{"compound": "rubidium scandium hafnium selenide Rb3Sc3HfSe8", "space_group": "No. 166", "method": "r2SCAN+rVV10", "rms displacement at 298 K (Rb, c) [Å]": 0.113, "rms displacement at 298 K (Rb, perpendicular to c) [Å]": 0.146, "rms displacement at 298 K (Sc, c) [Å]": 0.107, "rms displacement at 298 K (Sc, perpendicular to c) [Å]": 0.090, "rms displacement at 298 K (Hf, c) [Å]": 0.106, "rms displacement at 298 K (Hf, perpendicular to c) [Å]": 0.089}
{"compound": "copper cobalt chromium oxide Cu2CoCrO4", "space_group": "No. 164", "method": "r2SCAN+U", "rms displacement at 298 K (O, c) [Å]": 0.060, "rms displacement at 298 K (O, perpendicular to c) [Å]": 0.067}
{"compound": "rhombohedral CrI3", "method": "r2SCAN+U+rVV10", "rms displacement at 298 K (Cr, c) [Å]": 0.127, "rms displacement at 298 K (Cr, perpendicular to c) [Å]": 0.106, "rms displacement at 298 K (I, c) [Å]": 0.138, "rms displacement at 298 K (I, perpendicular to c) [Å]": 0.125}
{"compound": "zirconium sulfide ZrS2", "space_group": "No. 11", "method": "r2SCAN", "rms displacement at 298 K (Zr, a) [Å]": 0.081, "rms displacement at 298 K (Zr, b) [Å]": 0.078, "rms displacement at 298 K (Zr, c) [Å]": 0.079, "rms displacement at 298 K (S, a) [Å]": 0.083, "rms displacement at 298 K (S, b) [Å]": 0.089, "rms displacement at 298 K (S, c) [Å]": 0.077}
{"compound": "GaPO4", "space_group": "C2221", "method": "r2SCAN", "rms displacement at 298 K (Ga, a) [Å]": 0.096, "rms displacement at 298 K (Ga, b) [Å]": 0.098, "rms displacement at 298 K (Ga, c) [Å]": 0.095, "rms displacement at 298 K (P, a) [Å]": 0.093, "rms displacement at 298 K (P, b) [Å]": 0.090, "rms displacement at 298 K (P, c) [Å]": 0.093}
{"compound": "sodium lithium niobium oxide NaLiNb2O4", "space_group": "No. 164", "method": "r2SCAN", "rms displacement at 298 K (Na, c) [Å]": 0.076, "rms displacement at 298 K (Na, perpendicular to c) [Å]": 0.083, "rms displacement at 298 K (Li, c) [Å]": 0.101, "rms displacement at 298 K (Li, perpendicular to c) [Å]": 0.123, "rms displacement at 298 K (Nb, c) [Å]": 0.049, "rms displacement at 298 K (Nb, perpendicular to c) [Å]": 0.044}
{"compound": "LiCdPO4", "space_group": "No. 33", "method": "r2SCAN", "rms displacement at 298 K (Li, a) [Å]": 0.147, "rms displacement at 298 K (Li, b) [Å]": 0.157, "rms displacement at 298 K (Li, c) [Å]": 0.143, "rms displacement at 298 K (Cd, a) [Å]": 0.086, "rms displacement at 298 K (Cd, b) [Å]": 0.093, "rms displacement at 298 K (Cd, c) [Å]": 0.082}
{"compound": "LaOSe", "space_group": "No. 64", "method": "r2SCAN", "rms displacement at 298 K (Se, a) [Å]": 0.096, "rms displacement at 298 K (Se, b) [Å]": 0.115, "rms displacement at 298 K (Se, c) [Å]": 0.115}